Computed values

cubic yttrium zinc selenide (Y₂ZnSe₄) (Fd-3m) was studied in r2SCAN+rVV10, where its density equals 5.00 g/cc and its cohesive energy per atom equals 4.78 eV/atom.

Within DFT (r2SCAN), hexagonal lanthanum magnesium zinc phosphide (LaMg₂ZnP₃) (P6₃/mmc) is found to have a density of 3.61 g/cc, a formation energy with respect to competing phases of -4 meV/atom and a cohesive energy per atom of 3.71 eV/atom.

Within DFT (r2SCAN), hexagonal intermetallic LuPtSn (P-62m) is found to have a density of 12.96 g/cc, a formation energy with respect to competing phases of -138 meV/atom, a cohesive energy per atom of 5.52 eV/atom and a DOS(E_F) of 0.29 per eV per atom.

tetragonal intermetallic CoNiBe₂ (I4/mmm) was studied in DFT (r2SCAN), where its density equals 6.60 g/cc, its formation energy with respect to competing phases equals -5 meV/atom, its cohesive energy per atom equals 4.60 eV/atom and its DOS(E_F) equals 0.33 per eV per atom.

orthorhombic SrH₂Cl₄ (Fddd) was studied in r2SCAN+rVV10, where its density equals 2.49 g/cc, its formation energy with respect to competing phases equals 46 meV/atom and its cohesive energy per atom equals 3.27 eV/atom.

Within DFT (r2SCAN), tetragonal intermetallic WPt₄Al₃ (P4/mmm) is found to have a density of 14.90 g/cc, a mean nearest-neighbour distance of 2.678 Å, a lattice parameter along the a axis of 2.804 Å, a lattice parameter c of 14.81 Å and an average of the 12 shortest interatomic distances from the Pt site of 2.744 Å.

rhombohedral bismuth magnesium tin oxide (Bi₂MgSnO₆) (R3) was studied in DFT (r2SCAN), where its density equals 8.17 g/cc, its formation energy with respect to competing phases equals 31 meV/atom and its cohesive energy per atom equals 4.44 eV/atom.

ScGa3O6 (R-3m) was studied in DFT (r2SCAN), where its density equals 5.47 g/cc, its formation energy with respect to competing phases equals 82 meV/atom and its cohesive energy per atom equals 5.41 eV/atom.

Ni4CuAl3 (P4/mmm) was studied in DFT (r2SCAN), where its density equals 6.84 g/cc.

Within DFT (r2SCAN), CoZnGa (Pmmm) is found to have a density of 7.31 g/cc, a formation energy with respect to competing phases of 0 meV/atom, a cohesive energy per atom of 3.16 eV/atom and a DOS(E_F) of 0.25 per eV per atom.

Nb3Fe2CoB (Fd-3m) was studied in DFT (r2SCAN), where its density equals 7.84 g/cc, its formation energy with respect to competing phases equals 163 meV/atom, its cohesive energy per atom equals 5.81 eV/atom and its DOS(E_F) equals 0.60 per eV per atom.

amorphous Fe-B-Hf-W (20 at.% B, 13 at.% Hf and 10 at.% W, balance Fe) was studied in DFT (r2SCAN) (remark: a learned potential made the glass), where its density equals 10.3 g/cc.

Within r2SCAN+rVV10, monoclinic H₅IO₆ (P2₁/c) is found to have a density of 3.54 g/cc, a formation energy with respect to competing phases of 34 meV/atom and a cohesive energy per atom of 3.25 eV/atom.

Within r2SCAN+rVV10, orthorhombic potassium nickel selenide (K₂Ni₃Se₄) (Fddd) is found to have a density of 4.68 g/cc, a formation energy with respect to competing phases of -34 meV/atom and a cohesive energy per atom of 3.78 eV/atom.

amorphous Zn68Sn32 oxide was studied in r2SCAN+rVV10 (remark: a learned potential made the glass), where its density equals 6.183 g/cc, its elastic modulus equals 116.613 GPa, its average cation CN equals 4.866, its mean bond distance equals 2.029 Å and its ΔE_f equals -1.654 eV/atom.

Within DFT (r2SCAN), tetragonal Sr₂Ca₂P₂O (I4/mmm) is found to have a density of 3.21 g/cc and a cohesive energy per atom of 4.20 eV/atom.

Within r2SCAN+rVV10, trigonal magnesium gallium telluride (Mg₂Ga₂Te₅) (P-3m1) is found to have a density of 5.14 g/cc, a formation energy with respect to competing phases of 26 meV/atom and a cohesive energy per atom of 3.12 eV/atom.

monoclinic hafnium titanium manganese boride (HfTi₇MnB₁₈) (C2) was studied in DFT (r2SCAN), where its density equals 5.42 g/cc, its formation energy with respect to competing phases equals 31 meV/atom, its cohesive energy per atom equals 6.69 eV/atom and its DOS(E_F) equals 0.13 per eV per atom.

Within r2SCAN+rVV10, amorphous indium silicon zinc oxide (Si/(In+Si+Zn) = 0.21, Zn/(In+Si+Zn) = 0.09) (remark: a learned potential made the glass) is found to have a density of 5.910 g/cc, an elastic modulus of 104 GPa, an average cation CN of 5.23, a mean bond distance of 2.065 Å and a ΔE_f of -2.06 eV/atom.

orthorhombic beryllium vanadium nitride (Be₂VN₃) (Cmc2₁) was studied in DFT (r2SCAN), where its density equals 3.54 g/cc, its formation energy with respect to competing phases equals 41 meV/atom and its cohesive energy per atom equals 5.51 eV/atom.

Within DFT (r2SCAN), ScPt2Ga (Fm-3m) is found to have a density of 13.02 g/cc, a cohesive energy per atom of 5.57 eV/atom and a DOS(E_F) of 0.412 per eV per atom.

tetragonal sodium uranium oxide (Na₂UO₄) (P4/mmm) was studied in r2SCAN+rVV10, where its density equals 4.88 g/cc, its formation energy with respect to competing phases equals 100 meV/atom and its cohesive energy per atom equals 5.54 eV/atom. Experimentally, Na2UO4 (phase not stated) has a density of 5.51 g/cm³.

monoclinic gallium aluminum boride (Ga₂AlB₃) (P2₁/m) was studied in DFT (r2SCAN), where its density equals 4.70 g/cc, its formation energy with respect to competing phases equals 71 meV/atom, its cohesive energy per atom equals 4.61 eV/atom and its DOS(E_F) equals 0.15 per eV per atom.

orthorhombic vanadium tungsten oxide (V₃WO₈) (Immm) was studied in DFT (r2SCAN), where its density equals 6.195 g/cc, its mean nearest-neighbour distance equals 1.923 Å, its lattice parameter along the a axis equals 5.851 Å, its b-axis lattice constant equals 6.467 Å, its lattice parameter c equals 6.583 Å and its mean V–neighbor distance (6 nearest neighbors) equals 1.970 Å.